DFT results

Crystal, Space group, Functional, Result
ordered Mg₀.₅Cd₀.₅S₀.₂₅Se₀.₅Te₀.₂₅, "Amm2, orthorhombic", PET-OMat-S (machine-learned potential), volume of the unit cell (16 atoms) 464.5 Å³; volume per atom 29.03 Å³
HfZrTi2Si3Ge, Pm, r2SCAN meta-GGA, volume of the unit cell 131.0 Å³; number of formula units Z 1
Cd4ZnGa, P4/mmm, HSE12+SOC, volume of the unit cell (6 atoms) 123.0 Å³
C₁₀H₅FN₂, "P1̄, triclinic", r²SCAN+rVV10, volume of the unit cell 390.6 Å³; number of formula units Z 2
TlCeHgTe₃, "Cmcm, orthorhombic", r²SCAN+rVV10, volume of the unit cell (Z = 4) 812.2 Å³; volume per atom 33.84 Å³
Ru₂PtAgAl, "I4mm, tetragonal", WC, volume of the unit cell 145.3 Å³; number of atoms in the cell 10
tetragonal BaTiO₃, "P4mm, tetragonal", MACE-MPA-0+D3(BJ) (machine-learned potential), volume of the unit cell 65.19 Å³; number of formula units Z 1; volume per atom 13.04 Å³
trigonal Te, P3221, r2SCAN meta-GGA, volume of the unit cell 108.3 Å³; number of atoms in the cell 3; volume per atom 36.11 Å³
Cu3ZnO4, Cm, r2SCAN meta-GGA, volume of the unit cell 1773 Å³; number of atoms in the cell 160
InP, -, r²SCAN+rVV10, volume of the unit cell 203.9 Å³; number of atoms in the cell 8; volume per atom 25.49 Å³
LuFe₂Si₂, "I4/mmm, tetragonal", r2SCAN meta-GGA, volume of the unit cell 142.1 Å³; number of formula units Z 2; volume per atom 14.21 Å³
Ge₂SSe, "R3m, rhombohedral", MACE-MPA-0 (machine-learned potential), volume of the unit cell (hexagonal axes) 267.6 Å³; number of formula units Z 3
ordered Zr₀.₅Ti₁.₅CSe, "P3m1, trigonal", r2SCAN meta-GGA, volume of the unit cell 113.6 Å³; number of atoms in the cell 8
Li₆Au, "Cmcm, orthorhombic", r2SCAN meta-GGA, volume of the unit cell 520.5 Å³; number of atoms in the cell 28
Ca₂AgAu₃Ge₂S₄Se₄, "P2, monoclinic", PET-MAD-S 1.6 (machine-learned potential), volume of the unit cell (16 atoms) 401.3 Å³
InGaB2P4, Amm2, PET-MAD-S 1.6 (machine-learned potential), volume of the unit cell 268.0 Å³; number of atoms in the cell 16
MgCd₂Te₃, "Cmc2₁, orthorhombic", WC, volume of the unit cell (24 atoms) 822.5 Å³
Pd₂In, "C2/m, monoclinic", r2SCAN meta-GGA, volume of the unit cell 197.9 Å³; number of atoms in the cell 12
Al₂Ga₂N₃As, "Cm, monoclinic", HSE06 hybrid DFT, volume of the unit cell (16 atoms) 213.4 Å³
InBAs₂, "P3m1, trigonal", DFT (PBEsol), volume of the unit cell (Z = 2) 161.9 Å³; volume per atom 20.23 Å³
RbBi2, Fd-3m, DFT-LDA, volume of the unit cell (Z = 8) 835.1 Å³; volume per atom 34.80 Å³
Pb2WO5, C2/m, r²SCAN+U, volume of the unit cell (Z = 4) 564.8 Å³
In₂O₃, "Pbcn, orthorhombic", r²SCAN+rVV10, volume of the unit cell (Z = 4) 244.7 Å³
Ba₂ZrTiO₆, "Fm3̄m, cubic", SCAN, volume of the unit cell 548.8 Å³; number of formula units Z 4; volume per atom 13.72 Å³
GeSi₅N₈, "Pm, monoclinic", SevenNet-0+D3(BJ) (machine-learned potential), volume of the unit cell 150.5 Å³; number of formula units Z 1
Na₂CdO₂, "P4₂/nmc, tetragonal", r2SCAN meta-GGA, volume of the unit cell 150.1 Å³; number of formula units Z 2
CaHfO₃, "R3̄, rhombohedral", HSE06 hybrid DFT, "volume of the unit cell (hexagonal axes, Z = 6) 406.3 Å³"
GeSeTe, "P2₁/m, monoclinic", DFT-LDA, volume of the unit cell (6 atoms) 148.5 Å³
double perovskite LiSr₂ReO₆, "Fm3̄m, cubic", r2SCAN meta-GGA, volume of the unit cell (Z = 4) 483.3 Å³; volume per atom 12.08 Å³
Na₂MgSn, "P6₃/mmc, hexagonal", r2SCAN meta-GGA, volume of the unit cell 220.6 Å³; number of formula units Z 2
Nb₂VO₅, "C2/m, monoclinic", r²SCAN+U, volume of the unit cell 378.9 Å³; number of atoms in the cell 32; volume per atom 11.84 Å³
Sr₄MnTi₃O₁₂, "R3̄m, rhombohedral", r²SCAN+U, "volume of the unit cell (hexagonal axes, 60 atoms) 701.4 Å³"